DFT results

formula	symmetry	functional	cell volume [Å³]	number of atoms in the cell	volume per atom [Å³]
CaZn2Cu4	I4/mmm	PET-OMAD-S (machine-learned potential)	199.4	14	14.24